Zr2Ni9Sn (P4/mmm) / r²SCAN / (ρλ)_max (worst transport axis) 214 ×10⁻¹⁶ Ω m²
CaZnGa (P-6m2, No. 187) / r²SCAN / (ρλ)_max (worst transport axis) 21.6 ×10⁻¹⁶ Ω m²
Sr2AlSi3 (Imm2, No. 44) / r²SCAN / (ρλ)_max (worst transport axis) 31.1 ×10⁻¹⁶ Ω m²
Sr2Pt3AgBi4 (P-4m2, No. 115) / r2SCAN+rVV10 / (ρλ)_max (worst transport axis) 35.6 ×10⁻¹⁶ Ω m²
MoRhPt2 (Pmm2) / r²SCAN / (ρλ)_max (worst transport axis) 12.5 ×10⁻¹⁶ Ω m²
Sr2Ir2GaSi (P4mm, No. 99) / r²SCAN / (ρλ)_max (worst transport axis) 22.3 ×10⁻¹⁶ Ω m²
NiBi3 (Pnma) / r2SCAN+rVV10 / (ρλ)_max (worst transport axis) 37.9 ×10⁻¹⁶ Ω m²
silver gallium ditelluride (AgGaTe2) (R3m, No. 160) / r2SCAN+rVV10 / (ρλ)_max (worst transport axis) 313 ×10⁻¹⁶ Ω m²
Zr3Pd4Ge2Si2 (Immm) / r²SCAN / (ρλ)_max (worst transport axis) 149 ×10⁻¹⁶ Ω m²
Zn5Ga (P-62m, No. 189) / r²SCAN / (ρλ)_max (worst transport axis) 12.0 ×10⁻¹⁶ Ω m²
Ca2Pd3ZnSn4 (P-4m2, No. 115) / r²SCAN / (ρλ)_max (worst transport axis) 20.9 ×10⁻¹⁶ Ω m²
CrRuPt2 (P4/mmm, No. 123) / r²SCAN / (ρλ)_max (worst transport axis) 7.49 ×10⁻¹⁶ Ω m² / spin polarization of the current 16 %
Sr2Ir3ZnSn4 (P-4m2, No. 115) / r²SCAN / (ρλ)_max (worst transport axis) 35.3 ×10⁻¹⁶ Ω m²
Ba12Pt2Ag5 (C2/m) / r²SCAN / (ρλ)_max (worst transport axis) 62.5 ×10⁻¹⁶ Ω m²
Ti5Ga2Sb2 (Cmce, No. 64) / r²SCAN / (ρλ)_max (worst transport axis) 36.2 ×10⁻¹⁶ Ω m²
LaPd2Ag (Pmmn) / r²SCAN / (ρλ)_max (worst transport axis) 30.3 ×10⁻¹⁶ Ω m²